Computed values

The point defect Nb_Y^× in NbO4Y (space group P2/c) (24 atoms per supercell, pure elements as reference) was studied in MACE-MPA-0 (machine-learned potential), where its formation energy E_f equals 4.66 eV.